| compound | symmetry | theory | result |
|---|---|---|---|
| CuRb3I2 | Immm, No. 71 | MACE-MPA-0 (machine-learned potential) | cell volume V (Z = 2) 583.8 Å³ |
| Sb2B3N5 | R3m, No. 160 | DFT-PBEsol | unit cell volume (hexagonal axes) 283.3 Å³; number of formula units Z 3 |
| CdZn4Te5 | R3m | PET-OMAD-S (machine-learned potential) | volume of the conventional unit cell (hexagonal axes, 30 atoms) 876.0 Å³; volume per atom 29.20 Å³ |
| PdGeO3 | Pmma | r2SCAN+rVV10 | unit-cell volume (Z = 2) 123.9 Å³ |
| Na2NiAsO7C | P2_1/m, No. 11 | r2SCAN+U | unit cell volume 305.5 Å³; number of formula units Z 2; volume per atom 12.73 Å³ |
| Pb4Mg3S7 | R-3m, No. 166 | DFT-r2SCAN | cell volume (hexagonal axes) 949.9 Å³; number of atoms in the cell 42 |
| Ga2AuCa5 | I4/mcm, No. 140 | DFT-r2SCAN | unit cell volume 912.3 Å³; number of formula units Z 4 |
| AgCaSb | Pnma, No. 62 | r2SCAN+rVV10 | conventional cell volume (12 atoms) 294.6 Å³ |
| Sr4As2O | I4mm, No. 107 | DFT-PBEsol | unit cell volume 373.7 Å³; number of atoms in the cell 14 |
| Zn2Cd3Se4Te | Imm2, No. 44 | optB88-vdW | cell volume V (20 atoms) 569.1 Å³ |
| Ni7Ta | Fm-3m, No. 225 | MACE-MPA-0 (machine-learned potential) | unit cell volume 375.9 Å³; number of formula units Z 4; volume per atom 11.75 Å³ |
| SbSiTe3 | R-3, No. 148 | r2SCAN+D4 | unit cell volume (hexagonal axes, Z = 6) 983.1 Å³ |
| V3ZnC2 | P63/mmc | DFT-r2SCAN | cell volume V 130.8 Å³; number of atoms in the cell 12 |
| Cr8Al7Sb8PoO48 | Cmm2, No. 35 | r2SCAN+U | unit-cell volume 1475 Å³; number of formula units Z 2 |
| FeCoS2 | Imm2 | MACE-MPA-0 (machine-learned potential) | volume of the conventional unit cell (16 atoms) 201.0 Å³ |
| BaSO4 | I4_1/amd, No. 141 | DFT-r2SCAN | unit cell volume 385.2 Å³; number of formula units Z 4 |
| K2TaNbO6 | Amm2 | DFT (LDA) | unit cell volume (20 atoms) 380.6 Å³ |
| Sn3RhLa2 | Cm, No. 8 | DFT-r2SCAN | volume of the unit cell 318.4 Å³; number of formula units Z 2 |
| Ca2HgO3 | R-3m | PET-OMat-S+D3(BJ) (machine-learned potential) | volume of the unit cell (hexagonal axes) 287.2 Å³; number of formula units Z 3 |
| Cu5Ni2 | R-3m, No. 166 | DFT-PBEsol | unit-cell volume (hexagonal axes, 21 atoms) 231.8 Å³ |
| Cu2LiAgTe2 | P-3m1, No. 164 | DFT-PBE | volume of the unit cell 119.0 Å³; number of formula units Z 1; volume per atom 19.83 Å³ |
| AlGaSb2S6 | R3m, No. 160 | HSE06+D3(BJ) | unit cell volume (hexagonal axes) 610.2 Å³; number of formula units Z 3; volume per atom 20.34 Å³ |
| V3Cu2AgSr2O12 | I4_1/a, No. 88 | DFT-r2SCAN | unit cell volume (Z = 8) 2037 Å³ |
| zincblende SiGe | - | GFN1-xTB (tight binding) | unit cell volume 185.1 Å³; number of formula units Z 4 |
| La4NiSb | P21/m | DFT-r2SCAN | unit cell volume (Z = 2) 385.7 Å³ |
| Co3Fe5 | Im-3m, No. 229 | CHGNet 0.3.0 (machine-learned potential) | unit cell volume 183.7 Å³; number of atoms in the cell 16 |
| In3PdRh2Y3 | P-62m, No. 189 | PET-OMAD-S (machine-learned potential) | unit cell volume 186.3 Å³; number of atoms in the cell 9; volume per atom 20.71 Å³ |
| MnBiF6 | P-1, No. 2 | r2SCAN+U+rVV10 | cell volume 227.4 Å³; number of formula units Z 2 |
| AlSiO3 | P-31m | DFT-PBEsol | unit-cell volume (10 atoms) 113.8 Å³; volume per atom 11.38 Å³ |
| ZrMg4GeO8 | I-4, No. 82 | rigid-ion Morse (force field) | unit cell volume (28 atoms) 371.4 Å³; volume per atom 13.27 Å³ |
| C2N2S2 | C2 | r2SCAN+D4 | conventional cell volume 232.2 Å³; number of formula units Z 2 |
| CsOH | Cmc2_1, No. 36 | DFT-PBE | unit-cell volume 238.1 Å³; number of formula units Z 4 |